Mn2Pt5Al [Cmmm] by DFT-r2SCAN → magnetic moment per formula unit 9.2 μB
Mn4AuC2As [P-6m2] by DFT-HSE06 (remark: other calculations of this phase find no net moment) → magnetic moment per formula unit 11.94 μB
Y6Zn2S [P21/c] by DFT-r2SCAN → magnetic moment per formula unit 1.99 μB
Rb2ZrBr6 [Fm-3m] by r2SCAN+rVV10 → magnetic moment per formula unit 0.00 μB
FeNiCu2 [P4mm] by DFT-r2SCAN → magnetic moment per formula unit 3.45 μB
SrNi2Ge [P63/mmc] by DFT-PBEsol → magnetic moment per formula unit 0.00 μB
La4MgRu9Rh6As48 [R-3] by DFT-r2SCAN → magnetic moment per formula unit 0.00 μB
H2InFeO4 [Pm] by DFT-r2SCAN → magnetic moment per formula unit 0.00 μB
FeIrPt6 [I4/mmm] by DFT (LDA) (remark: other calculations of this phase find no net moment) → magnetic moment per formula unit 4.16 μB
Rh2NiAl [Fm-3m] by DFT-r2SCAN → magnetic moment per formula unit 2.09 μB
Tl2FePdF6 [P4/mmm] by r2SCAN+U → magnetic moment per formula unit 0.00 μB
PdPt3Ni6 [Pm] by DFT-r2SCAN (remark: another spin order may be lower) → magnetic moment per formula unit 6.29 μB